{"compound": "YRh2PtB", "space_group": "P4/mmm", "method": "r2SCAN", "DOS(EF) [per eV per atom]": 0.038}
{"compound": "Tl3Pb2BiSe6", "space_group": "C2/m", "method": "r2SCAN+rVV10", "DOS(EF) [per eV per atom]": 0.46}
{"compound": "hexagonal Ga₂FeLa₆", "space_group": "P6̄2m", "method": "r2SCAN", "DOS(EF) [per eV per atom]": 0.68}
{"compound": "tetragonal Pd₉TiZr₂", "space_group": "P4/mmm", "method": "r2SCAN", "DOS(EF) [per eV per atom]": 0.19}
{"compound": "Hf4C2AsTe", "space_group": "P-6m2", "method": "r2SCAN", "DOS(EF) [per eV per atom]": 0.29}
{"compound": "Y6Mg5Ag", "space_group": "Cmmm", "method": "r2SCAN", "DOS(EF) [per eV per atom]": 1.04}
{"compound": "MgGa", "space_group": "I41/a", "method": "r2SCAN", "DOS(EF) [per eV per atom]": 0.31}
{"compound": "monoclinic Ru₂SbTe₃", "space_group": "Pm", "method": "r2SCAN", "DOS(EF) [per eV per atom]": 0.28}
{"compound": "orthorhombic AlPt₉La₂", "space_group": "Cmmm", "method": "r2SCAN", "DOS(EF) [per eV per atom]": 0.48}
{"compound": "orthorhombic PtNi₃", "space_group": "Pmmn", "method": "r2SCAN", "DOS(EF) [per eV per atom]": 1.18}
{"compound": "Co2ZnC", "space_group": "R3m", "method": "r2SCAN", "DOS(EF) [per eV per atom]": 0.49}
{"compound": "CsRb2PuI8", "space_group": "P2/m", "method": "r2SCAN+U", "DOS(EF) [per eV per atom]": 0.29}